Simulation summary

(001)-oriented YNiGe2 surface [Cmcm, No. 63], 6.2 Å film / DFT-r2SCAN / E_surf: 1.19 J/m^2
(011)-oriented TlAgMg24Cd6O32 surface [Cm, No. 8] / DFT-r2SCAN (remark: may be polar) / E_surf: 1.71 J/m^2